{"formula": "NbCr₂AlC₂", "sg": "P6₃/mmc", "xc": "r2SCAN", "conventional cell volume (12 atoms) [Å³]": 142.1, "volume per atom [Å³]": 11.84}
{"formula": "SnCl₃Br", "sg": "Pmn2₁", "xc": "rVV10", "conventional cell volume [Å³]": 316.0, "number of formula units Z": 2}
{"formula": "TiSn₄O₁₀", "sg": "P-1", "xc": "HSE06", "conventional cell volume (Z = 2) [Å³]": 350.1}
{"formula": "Pt₂Ni₂Si₃Ge", "sg": "I4mm", "xc": "PBEsol", "conventional cell volume (16 atoms) [Å³]": 212.7, "volume per atom [Å³]": 13.29}
{"formula": "iron", "sg": "Fm-3m", "xc": "SevenNet-0 (machine-learned potential)", "conventional cell volume [Å³]": 42.66, "number of atoms in the cell": 4}
{"formula": "Rb₃CdI₅", "sg": "I4/mcm", "xc": "HSEsol", "conventional cell volume [Å³]": 1562, "number of formula units Z": 4}
{"formula": "YScAl₂N₄", "sg": "P4mm", "xc": "HSE06", "conventional cell volume [Å³]": 87.67, "number of formula units Z": 1}
{"formula": "Pt₅Tl", "sg": "Cmmm", "xc": "BLYP", "conventional cell volume (12 atoms) [Å³]": 214.2, "volume per atom [Å³]": 17.85}